Computed values

1. SrOsO5 (P212121): r2SCAN+rVV10 magnetic moment per formula unit 0.00 μB
2. TaGa3 (I4/mmm): r²SCAN magnetic moment per formula unit 0.00 μB
3. VSe (vanadium monoselenide) (P63/mmc, hexagonal): HSE (remark: not the ground state) magnetic moment per formula unit 3.0 μB
4. BiMnO(BO3) (Pnma, orthorhombic): r2SCAN+U magnetic moment per formula unit 0.00 μB
5. GdAuOSe (Cmme, orthorhombic): r²SCAN magnetic moment per formula unit 0.00 μB
6. NiSc2SiO6 (R-3, rhombohedral): DD-r2SCANH (remark: another spin order may be lower) magnetic moment per formula unit 2.0 μB
7. CuTaS3 (P21/m): r²SCAN magnetic moment per formula unit 0.00 μB
8. Pd13Te3 (Fd-3m, cubic): r²SCAN magnetic moment per formula unit 0.00 μB